Calculated properties

crystal & symmetry & functional & result & expt. \\
\hline
Y3Rh4As4 & Immm & r²SCAN & CIELAB lightness 74; CIELAB a* (+ red, − green) 0.00; colour coordinate b* 0.00; C* value in CIELAB color space 0.00 & - \\
MgBe3O4 & P63mc & CAM-B3LYP & calculated electronic band gap 11.11 eV & - \\
8H-SiC & - & r²SCAN shifted to the HSE06 gap & ordinary refractive index at 589 nm 2.56; refractive index n_c at 589 nm 2.59 & SiC (hexagonal moissanite, P63mc): refractive index = 2.691 (single crystal, at 589 nm, along c); SiC (hexagonal, P63mc): refractive index = 2.583 (at 1064.2 nm, in the basal plane, 298 K) \\
AgAsSe & Pnma, #62 & r²SCAN & E_f -0.09 eV atom⁻¹ & - \\